Pt₂Au, (0001)-oriented slab, ~14 Å thick ({111} of the parent cubic lattice), outermost Pt replaced by Pd by GGA-PBEsol → mean distance to the nearest neighbour 2.785 Å, height between the outermost atoms 11.58 Å, distance from a replaced site to the nearest atom of the rest of the film 2.803 Å
TaNiGa in P6̄2m, under biaxial strain of -2% in the (0001) plane by PET-OMat-S (machine-learned potential) → energy relative to the unstrained cell 7.259 meV/atom, mean in-plane stress, positive in tension -4.126 GPa
KBaLaBr₆ in P3̄1c by r²SCAN+rVV10 → field gradient Vzz (Br) 7.38 ×10²¹ V/m², field gradient's asymmetry (Br) 0.69, quadrupole coupling size (Br) 55.1 MHz, highest NQR line (Br) 29.6 MHz
Co₂GeF₈ in P1̄ by r²SCAN+U → electrons per atom (filled shells, Co 3d) 7.1, band centre from the valence band top (filled shells, Co 3d) -2.13 eV, electrons per atom (filled shells, Ge 4s) 0.5, band centre from the valence band top (filled shells, Ge 4s) -9.12 eV, electrons per atom (filled shells, Ge 4p) 0.7, band centre from the valence band top (filled shells, Ge 4p) -6.24 eV
C₂H₉N₄O₄PS in P1̄ by r²SCAN+rVV10 → mean Bader charge (C) 1.33 e, mean Bader charge (H) 0.54 e, mean Bader charge (P) 3.87 e, mean Bader charge (O) -1.51 e, mean Bader charge (N) -1.32 e, mean Bader charge (S) -0.06 e
Ta3O6N in Cm, electrons by r²SCAN+SOC → Seebeck coefficient at 300 K (doping 1e+18 per cm³) -510 μV/K, Seebeck coefficient at 300 K (doping 1e+19 per cm³) -314 μV/K, Seebeck coefficient at 300 K (doping 1e+20 per cm³) -137 μV/K
PdCu₂Ag in P4/mmm by r²SCAN → plasma frequency 7.07 eV, rms Fermi velocity 10.0 ×10⁵ m/s, resistivity times mean free path 10.2 ×10⁻¹⁶ Ω m², lowest plasma frequency 6.79 eV, highest plasma frequency 7.59 eV, resistivity times mean free path along best axis 8.83 ×10⁻¹⁶ Ω m²
BaAgBiTe₃ in P2₁/m by HSE06+SOC → undoped Seebeck coefficient (300 K) -530 μV/K, undoped Seebeck coefficient (600 K) -288 μV/K, undoped Seebeck coefficient (900 K) -204 μV/K
Sc₂Rh₄GaGe in P4/mmm by r²SCAN → field gradient Vzz (Rh) 0.90 ×10²¹ V/m², field gradient's asymmetry (Rh) 0.50, field gradient Vzz (Ga) -0.11 ×10²¹ V/m², field gradient's asymmetry (Ga) 0.00, quadrupole coupling size (Ga) 0.440 MHz, highest NQR line (Ga) 0.220 MHz
tin carbide in P4₂/mnm by GAM → volume 17.3 Å³/atom
AuOF in R3̄, vacancy on the fluorine sublattice (VF) by r²SCAN with HSE06 band edges → zero phonon line (electron capture at charge +1) 1.79 eV, relaxation energy (electron capture at charge +1) 0.48 eV, mean phonon energy (electron capture at charge +1) 36 meV, classical barrier to nonradiative capture (electron capture at charge +1) 0.88 eV, emission peak if radiative (electron capture at charge +1) 1.30 eV, emission width at 300 K (electron capture at charge +1) 0.40 eV
ZnSi₀.₇₅Sn₀.₂₅As₂ in I4̄2d, chemically disordered alloy by r²SCAN+rVV10 → volume 22.1 Å³/atom